Calculated properties

* cubic nickel (Ni) (space group Fm-3m): PBEsol volume of the conventional unit cell (4 atoms) 41.47 Å³
* RuNiCu2 (space group R3m): PBEsol unit-cell volume (hexagonal axes) 141.3 Å³, number of atoms in the cell 12
* monoclinic Tl4TiSnO6 (thallium titanium tin oxide) (space group P21/m): r2SCAN+U unit cell volume (Z = 2) 490.6 Å³, volume per atom 20.44 Å³
* orthorhombic Hf2IrSi2 (hafnium iridium silicide) (space group Immm): PBEsol volume of the unit cell 160.3 Å³, number of atoms in the cell 10
* Nb2PtPdSi2 (space group Pmn21): PET-OMat-S (machine-learned potential) unit cell volume 184.0 Å³, number of atoms in the cell 12, volume per atom 15.34 Å³
* cubic W-Fe-Zn compound WFe2Zn (space group Fm-3m): r2SCAN volume of the unit cell (16 atoms) 207.2 Å³, volume per atom 12.95 Å³
* orthorhombic AtO2Sb (space group Cmcm): HSE06+D3(BJ) unit-cell volume 305.7 Å³, number of formula units Z 4
* TiMoN (space group I-4m2): PBEsol volume of the conventional unit cell 140.5 Å³, number of formula units Z 4